DFT results

Q: What does r2SCAN give for Cu3YLa2O6 [C2/m, no. 12]?
A: The average nearest-neighbor distance around La (CN = 6) is 2.442 Å and the average nearest-neighbor distance around Y (CN = 6) is 2.296 Å.